[r²SCAN+rVV10] monoclinic La6C2Cl7 in C2/m, No. 12: energy of formation = -2.0 eV per atom
[r²SCAN] orthorhombic LaMoN3 in Pna21, No. 33: energy of formation = -1.1 eV per atom
[r²SCAN] PdGeSe in P213: energy of formation = -0.4 eV per atom
[r²SCAN] hexagonal BaHgTl in P63/mmc, No. 194: energy of formation = -0.5 eV per atom
[optB86b-vdW] hexagonal InNbS2 in P-6m2, No. 187: energy of formation = -1.0 eV per atom
[r²SCAN] MnP-type PdSi in Pnma (remark: doubtful: it includes the strain energy of another functional's geometry): energy of formation = -0.5 eV per atom [measured: formation enthalpy -57.7 kJ/mol, or -0.299 eV/atom (298 K)]
[r²SCAN] monoclinic Sr2C2S in C2/m, No. 12: energy of formation = -1.1 eV per atom
[r²SCAN] B2 ZrOs: energy of formation = -0.6 eV per atom
[GGA-PBE] NaCl-type barium telluride: energy of formation = -1.8 eV per atom [measured: formation enthalpy -64.4 kcal/mol (298 K)]
[r²SCAN] SrPt2Al2 in P4/nmm: energy of formation = -1.1 eV per atom
[GGA-PBE] monoclinic copper gallium telluride (CuGaTe2) in C2/m, No. 12 (remark: doubtful: it relaxed to a cell whose proportions differ from the given one's by over 8%): energy of formation = -0.1 eV per atom [measured: CuGaTe2 (I-42d): formation enthalpy -0.4358 eV/atom]
[MACE-MPA-0 (machine-learned potential)] wurtzite magnesium selenide: energy of formation = -1.3 eV per atom [measured: MgSe (NaCl type (B1), Fm-3m): formation enthalpy -1.41 eV/atom (298 K)]
[r²SCAN+rVV10] rhombohedral LiTaWO6 in R3, No. 146: energy of formation = -2.7 eV per atom
[GGA-PBEsol] ε-Au3In: energy of formation = -0.1 eV per atom
[r²SCAN+rVV10] monoclinic Pb2Be(BO3)2 in C2, No. 5: energy of formation = -2.2 eV per atom
[r²SCAN] hexagonal Cu7Sb in P-6m2, No. 187: energy of formation = 0.1 eV per atom
[r²SCAN] orthorhombic Cs2Ni3S4 in Fddd, No. 70: energy of formation = -0.9 eV per atom
[r²SCAN] tetragonal Th3Ru in I-42m, No. 121: energy of formation = -0.3 eV per atom
[r²SCAN+rVV10] trigonal MgCd2S3 in P-3m1, No. 164: energy of formation = -1.1 eV per atom
[rev-vdW-DF2] cubic Rb3LiI4 in Pm-3m, No. 221: energy of formation = -1.6 eV per atom
[r²SCAN] tetragonal Ac2HgCdIn2Ga4 in P-4m2, No. 115: energy of formation = -0.5 eV per atom
[r²SCAN+U+rVV10] CdI2-type cobalt(II) iodide: energy of formation = -0.3 eV per atom [measured: formation enthalpy -88.7 kJ/mol (298 K)]
[HSE] BaCO3 in I41: energy of formation = -2.2 eV per atom [measured: BaCO3 (Pnma): formation enthalpy -1216 kJ/mol (298 K)]
[rev-vdW-DF2] monoclinic Hf2AsTe4Br in Pm, No. 6: energy of formation = -0.6 eV per atom